According to r2SCAN shifted to the HSE06 gap, Ti2MgCaO6 [C2/c] has a RI (long-wavelength limit) of 1.91, an electronic dielectric constant of 3.65, a refractive index at 589 nm of 1.95, a zero-frequency electronic birefringence Δn(0) of 0.115, a birefringence (λ = 589 nm) of 0.122 and an Abbe number of 37.

At the DFT (r2SCAN) level, Ga2Mg6La [P4/mmm] shows an average partial charge on lanthanum by Bader partitioning of 1.39 e, an average partial charge on magnesium by Bader partitioning of 0.56 e and an average partial charge on gallium by Bader partitioning of -2.38 e.

At the DFT (PBEsol) level, Ga4SrBa3Si4 [P-6m2] (-2.25% [0001] uniaxial strain, lateral dimensions fixed) shows a lowest zone-centre optic mode frequency (negative when imaginary) of 35.63 1/cm.

According to DFT (r2SCAN), Ge substituting for Bi in BiGaO3 [Pmc21] (1 in 6) has a calculated largest spacing between adjacent energy levels near the Fermi level of 1.060 eV and a calculated energy separation between the highest filled and lowest empty states of 0.693 eV.

At the DFT (r2SCAN) level, Rb2K2O5N2 [Immm] shows an effective mass of electrons along the crystallographic a axis of 2.9 m_e and an electron effective mass along b of 2.9 m_e.

According to DFT (r2SCAN), Ta3W4Cr [P4/mmm] has a density of states at the Fermi level with spin-orbit coupling of 0.45 per eV per atom and a cohesive energy per atom with spin-orbit coupling (SOC) of 7.06 eV per atom.

At the DFT (r2SCAN) level, Rb2Bi2Se3O9F2 [Cm] shows a conduction-band Fröhlich electron–phonon coupling constant of 3.59, an electron polaron binding energy of 145 meV, an effective mass of the electron polaron of 1.3 m_e and an average energy of the polar longitudinal-optic modes of 38 meV.

At the r2SCAN+rVV10 level, Mo4GaTe8 [F-43m] shows a net magnetization of 0.036 T.

At the r2SCAN+U level, VGaO3 [Pnma] shows a magnetic ordering (Curie) temperature of 100 K, a magnetic transition temperature from mean-field theory (MFT) of 162 K, a Curie–Weiss θ of 162 K, a bandwidth of the spin-wave dispersion of 80 meV, a spin-wave stiffness of 67 meV Å² and a magnetic exchange stiffness (A_ex) of 1.1 pJ/m.

At the DFT (r2SCAN) level, Al2MgSiN4 [I-42m] shows an aa component of the lattice thermal conductivity tensor at 300 K (BTE with r2SCAN force constants) of 125.91 W/(m·K), a κ_L along b at 300 K (r2SCAN, phonon BTE) of 125.91 W/(m·K), a lattice thermal conductivity along [001] at 300 K obtained by solving the BTE with r2SCAN force constants of 119.09 W/(m·K), a r2SCAN BTE mean free path Λ_50 at 50% thermal conductivity accumulation at 300 K of 169.7 nm, a directionally averaged lattice thermal conductivity κ_l at 300 K for a monoisotopic composition (Peierls–Boltzmann equation, r2SCAN) of 131.76 W/(m·K) and a Γ_4ph/Γ_total of heat-carrying phonons at 300 K (r2SCAN, BTE) of 1.8 %.

According to DFT (r2SCAN), Mo4InSe8 [F-43m] has a magnitude of the Mo quadrupole coupling constant of 1.31 MHz and a highest NQR transition frequency for Mo of 0.372 MHz.

According to r2SCAN+rVV10, HfTe5 [Cmcm] has a ratio of bulk modulus to shear modulus of 1.97, a longitudinal sound velocity of 2.51 km/s, a speed of sound (transverse waves) of 1.38 km/s, an average elastic wave velocity v_m of 1.54 km/s, a Debye temp. of 142 K and a κ_ph,min of 0.28 W/(m·K).